compound, symmetry, case, functional, remark, result
monoclinic Ac3K2CsTe6, "C2/m, monoclinic", -, HISS+SOC, -, calculated bandgap 2.44 eV
MgSn5, P-62m, -, DFT-r2SCAN, -, softest optical mode frequency at q = 0 (negative if unstable) 17.52 cm-1
single-layer WSe2 contacted by W(100), -, -, r2SCAN+rVV10, -, unrelaxed separation energy per unit area 1.66 J/m^2; interfacial spacing 2.39 Å; contact work function 4.21 eV; vacuum level shift on adding the 2D layer -0.0874 eV
IrRu3, P63/mmc, -, LDA (VWN), -, calculated bandgap 0.00 eV
orthorhombic Sn3Ca6SrN2, "Cmmm, orthorhombic", -, DFT-r2SCAN, -, Re(ε) at 633 nm 10; Im(ε) at 633 nm 9.9
monoclinic Mo4SrBa5O18, "C2, monoclinic", -, DFT-HSE06, -, formation energy from the elements -2.56 eV/atom
RbK2ScCl6, R-3, "+1.5% uniaxial strain along [11-20], other dimensions held", r2SCAN+D3(BJ), -, calculated bandgap 4.64 eV
triclinic C4H6FKN2O6S, "P-1, triclinic", -, r2SCAN+rVV10, -, me* at 18° from the (010) plane normal 7.7 m₀; electron mass 10° off the [10−1] direction 18 m₀
V2AlC MAX phase, P63/mmc, -, "r2SCAN, harmonic", "the same as without the splitting, since it is a metal in r²SCAN", highest Γ phonon frequency (with NAC) 699 cm-1
monoclinic Sn4Pt2La3, "C2/m, monoclinic", -, DFT-r2SCAN, -, plasma frequency 2.64 eV; RMS Fermi velocity 3.45 ×10⁵ m/s; λ × ρ0 27.7 ×10⁻¹⁶ Ω m²; min. plasma freq. 2.08 eV; largest principal value of ωp 3.03 eV; ρλ along the most favorable axis 24.1 ×10⁻¹⁶ Ω m²
tetragonal Pt2Zr3Hf, "P4mm, tetragonal", -, DFT-r2SCAN, -, softest optical mode frequency at q = 0 (negative if unstable) 69.17 cm-1
tetragonal Ga2Rh2ZrHfMg2, "P-4m2, tetragonal", "P-4m2-ordered, unlike-pair fraction 67%", WC, -, N(E) within ~0.4 eV of EF 0.551 states/eV per atom